Sr3Zn2O4Cl2 (space group I4/mmm) was studied in r2SCAN shifted to the HSE06 gap, where its calculated absorption edge offset above E$_{g}$ equals 1.80 eV, its photon energy at which the direct absorption coefficient reaches 10 μm⁻¹ equals 4.66 eV, its linear absorption coefficient (direct transitions, 589 nm) equals 0.00 per μm and its ideal solar cell efficiency η (thickness L = 0.5 μm, direct absorption) equals 0.5 %.
monoclinic HgCuCsS$_{2}$ (space group P2/c) was studied in r2SCAN+rVV10, where its n-type DOS effective mass equals 0.96 m₀, its effective density of states for electrons at room temperature equals 2.4e+19 cm^-3, its energy separation between the two lowest conduction bands equals 0.02 eV, its valence-band hole effective mass equals 1.4 m₀, its density-of-states mass m$_{d}$* for holes equals 1.8 m₀ and its effective DOS N$_{v}$ (T = 300 K) equals 6.3e+19 cm^-3.
CsGaH4 (space group Pnma) was studied in r²SCAN, where its shear elastic modulus equals 5.0 GPa, its modulus of elasticity equals 12.7 GPa, its Poisson ratio equals 0.28, its density equals 2.96 g cm⁻³, its bulk modulus equals 9.4 GPa and its universal anisotropy index A^U equals 0.66.
Pm-3m Fe4N(100) on P63/mmc Pr(0001) was studied in r2SCAN+rVV10, where its ideal work of separation (W$_{sep}$) equals 2.94 J m-2, its shortest distance across the interface equals 2.81 Å and its Φ(Fe$_{4}$N) − Φ(Pr) equals 0.84 eV.
A Li atom occupying a Mg lattice site in triclinic Mg$_{2}$B$_{2}$O$_{5}$ (lattice site 2i, frac. coords [0.27, 0.63, 0.9]) was studied in r2SCAN with HSE06 band edges (remark: further charges may be stable), where its PL FWHM (300 K, electron capture, initial charge 0) equals 0.89 eV.
Within r²SCAN, RuPt6Zn (space group P4/mmm) is found to have a net magnetic moment μ of 0.48 Bohr magnetons per atom.
Within r2SCAN+rVV10, a MgF$_{2}$(110)/KO(110) junction, fit 3 is found to have an ideal work of separation (W$_{sep}$) of 1.04 J m-2, a shortest distance across the interface of 1.97 Å and an interfacial dipole of 3.13 eV.
monoclinic PON$_{9}$ (space group P2$_{1}$/c) was studied in r2SCAN+rVV10, where its E$_{hull}$ equals 627 meV atom⁻¹, its atomization energy per atom equals 4.27 eV atom⁻¹ and its density equals 1.93 g cm⁻³.
hexagonal Ga$_{3}$RuZr$_{2}$ (space group P6$_{3}$/mmc) was studied in r²SCAN, where its K$_{0}$ equals 151 GPa.
The (450) surface of P4S3 (space group Pnma) was studied in r2SCAN+rVV10, where its surface energy equals 0.16 J m-2.
Ni5CuAl2 (space group I4/mmm) was studied in r²SCAN, where its net magnetic moment μ equals 0.09 Bohr magnetons per atom.
Within r²SCAN, Ce2CuS4 (space group P21/m) is found to have a main component V$_{zz}$ of the EFG tensor at Cu of 3.68 ×10²¹ V/m², a Cu-site field-gradient asymmetry parameter of 0.85, an absolute value of the nuclear quadrupole coupling constant of copper of 19.6 MHz and a max. NQR freq. (Cu) of 10.9 MHz.